Simulation summary

According to r2SCAN meta-GGA, Ag1 Au4 Si3 Sr2 (space group P-4m2) has an energy width ΔE of the hyperbolic window of 0.00 eV and an average interband dielectric loss factor ε″ over the 800–2500 nm band of 23.